Calculated properties

r2SCAN+U predicts that Mg₂V₃O₈ [C2/m, No. 12] has a stiffness matrix element C44 of 92.1 GPa, a stiffness matrix element C55 of 67.8 GPa, a stiffness matrix element C66 of 33.0 GPa, a stiffness matrix element C15 of 23.2 GPa, a stiffness matrix element C25 of -8.9 GPa and a stiffness matrix element C35 of -56.3 GPa.

r²SCAN predicts that huntite-type dysprosium aluminum borate has a stiffness matrix element C11 of 420 GPa, a stiffness matrix element C12 of 214 GPa, a stiffness matrix element C13 of 100 GPa, a stiffness matrix element C33 of 278 GPa, a stiffness matrix element C44 of 75.7 GPa and a stiffness matrix element C14 of 26.0 GPa.

r²SCAN predicts that Pt₇InGe₂ [I4/mmm, No. 139] has a stiffness matrix element C11 of 271 GPa, a stiffness matrix element C12 of 187 GPa, a stiffness matrix element C13 of 173 GPa, a stiffness matrix element C33 of 265 GPa, a stiffness matrix element C44 of 54.6 GPa and a stiffness matrix element C66 of 97.5 GPa.

r2SCAN+rVV10 gives Ba₂YIn₂Bi₄ [C2/m, No. 12] a stiffness matrix element C44 of 25.1 GPa, a stiffness matrix element C55 of 15.2 GPa, a stiffness matrix element C66 of 18.5 GPa, a stiffness matrix element C15 of 5.0 GPa, a stiffness matrix element C25 of -0.7 GPa and a stiffness matrix element C35 of 3.3 GPa.

r²SCAN gives CaFeSi₂ [P2₁/m, No. 11] a stiffness matrix element C46 of 1.8 GPa.

r²SCAN predicts that ScMgPt₆ [P4/mmm, No. 123] has a stiffness matrix element C11 of 303 GPa, a stiffness matrix element C12 of 165 GPa, a stiffness matrix element C13 of 167 GPa, a stiffness matrix element C33 of 299 GPa, a stiffness matrix element C44 of 116 GPa and a stiffness matrix element C66 of 112 GPa.

r²SCAN predicts that ZnMnSnSe₄ [Imma, No. 74] has a stiffness matrix element C11 of 94.4 GPa, a stiffness matrix element C12 of 29.5 GPa, a stiffness matrix element C13 of 50.2 GPa, a stiffness matrix element C22 of 115 GPa, a stiffness matrix element C23 of 54.8 GPa and a stiffness matrix element C33 of 85.9 GPa.

r2SCAN+rVV10 predicts that AgBS₂ [C2/c, No. 15] has a stiffness matrix element C44 of 8.1 GPa, a stiffness matrix element C55 of 44.8 GPa, a stiffness matrix element C66 of 18.9 GPa, a stiffness matrix element C15 of 7.0 GPa, a stiffness matrix element C25 of -4.0 GPa and a stiffness matrix element C35 of -29.0 GPa.

r²SCAN gives ErNiGe [Pnma] a stiffness matrix element C11 of 190 GPa, a stiffness matrix element C12 of 57.6 GPa, a stiffness matrix element C13 of 73.1 GPa, a stiffness matrix element C22 of 227 GPa, a stiffness matrix element C23 of 105 GPa and a stiffness matrix element C33 of 195 GPa.

r2SCAN+rVV10 predicts that K₂Sc₂NpSe₆ [C2/m, No. 12] has a stiffness matrix element C44 of 18.4 GPa, a stiffness matrix element C55 of 17.2 GPa, a stiffness matrix element C66 of 28.6 GPa, a stiffness matrix element C15 of -6.5 GPa, a stiffness matrix element C25 of 8.0 GPa and a stiffness matrix element C35 of 0.4 GPa.

r²SCAN gives BaGa₂SiS₆ [P1, No. 1] a stiffness matrix element C24 of 2.2 GPa, a stiffness matrix element C25 of 1.9 GPa, a stiffness matrix element C26 of -7.5 GPa, a stiffness matrix element C34 of -2.7 GPa, a stiffness matrix element C35 of 6.6 GPa and a stiffness matrix element C36 of 2.3 GPa.

r²SCAN predicts that Y₂CuAu₃Ga₄ [P-4m2, No. 115] has a stiffness matrix element C11 of 146 GPa, a stiffness matrix element C12 of 74.7 GPa, a stiffness matrix element C13 of 100 GPa, a stiffness matrix element C33 of 151 GPa, a stiffness matrix element C44 of 35.5 GPa and a stiffness matrix element C66 of 30.1 GPa.

r2SCAN+U gives SnTaV₂O₈ [Cmmm, No. 65] a stiffness matrix element C11 of 502 GPa, a stiffness matrix element C12 of 29.0 GPa, a stiffness matrix element C13 of 152 GPa, a stiffness matrix element C22 of 439 GPa, a stiffness matrix element C23 of 186 GPa and a stiffness matrix element C33 of 468 GPa.

r²SCAN gives Ca₃O₂(AsO₄) [Cmc2₁, No. 36] a stiffness matrix element C11 of 139 GPa, a stiffness matrix element C12 of 35.3 GPa, a stiffness matrix element C13 of 56.4 GPa, a stiffness matrix element C22 of 107 GPa, a stiffness matrix element C23 of 55.6 GPa and a stiffness matrix element C33 of 145 GPa.

r2SCAN+rVV10 predicts that Bi₄Sb₃Te [Pm, No. 6] has a stiffness matrix element C44 of 25.8 GPa, a stiffness matrix element C55 of 28.8 GPa, a stiffness matrix element C66 of 15.6 GPa, a stiffness matrix element C15 of -17.7 GPa, a stiffness matrix element C25 of 21.0 GPa and a stiffness matrix element C35 of -0.4 GPa.

r2SCAN+rVV10 predicts that SrAg₂SnSe₂S₂ [C2, No. 5] has a stiffness matrix element C11 of 65.1 GPa, a stiffness matrix element C12 of 35.1 GPa, a stiffness matrix element C13 of 38.2 GPa, a stiffness matrix element C22 of 50.9 GPa, a stiffness matrix element C23 of 36.8 GPa and a stiffness matrix element C33 of 76.6 GPa.

r²SCAN predicts that Sr2Rh3Sb4 [Fmmm] has a stiffness matrix element C11 of 111 GPa, a stiffness matrix element C12 of 31.5 GPa, a stiffness matrix element C13 of 16.6 GPa, a stiffness matrix element C22 of 104 GPa, a stiffness matrix element C23 of 31.2 GPa and a stiffness matrix element C33 of 68.6 GPa.

r²SCAN predicts that RhSbTe [P2₁3, No. 198] has a stiffness matrix element C11 of 236 GPa, a stiffness matrix element C12 of 52.5 GPa and a stiffness matrix element C44 of 62.1 GPa.

r²SCAN predicts that Mg2Ag4Zn [Cmmm] has a stiffness matrix element C44 of 37.7 GPa, a stiffness matrix element C55 of 30.8 GPa and a stiffness matrix element C66 of 43.8 GPa.

r2SCAN+U predicts that SrMn(AsO₄)₂ [C2/m, No. 12] has a stiffness matrix element C46 of -18.2 GPa.

r²SCAN predicts that magnesium sulfide [R3m, No. 160] has a stiffness matrix element C11 of 91.1 GPa, a stiffness matrix element C12 of 49.6 GPa, a stiffness matrix element C13 of 39.7 GPa, a stiffness matrix element C33 of 98.3 GPa, a stiffness matrix element C44 of 18.8 GPa and a stiffness matrix element C14 of -3.4 GPa.

r²SCAN gives La₃Co₂In₄ [P-6, No. 174] a stiffness matrix element C11 of 97.3 GPa, a stiffness matrix element C12 of 37.5 GPa, a stiffness matrix element C13 of 53.1 GPa, a stiffness matrix element C33 of 74.8 GPa and a stiffness matrix element C44 of 51.3 GPa.

r²SCAN gives Sc₃PN [Cmcm, No. 63] a stiffness matrix element C11 of 251 GPa, a stiffness matrix element C12 of 64.6 GPa, a stiffness matrix element C13 of 54.9 GPa, a stiffness matrix element C22 of 191 GPa, a stiffness matrix element C23 of 84.6 GPa and a stiffness matrix element C33 of 263 GPa.

r2SCAN+rVV10 predicts that C₄H₁₄N₂O₆P₂Zn₂ [P2₁/c, No. 14] has a stiffness matrix element C46 of 0.7 GPa.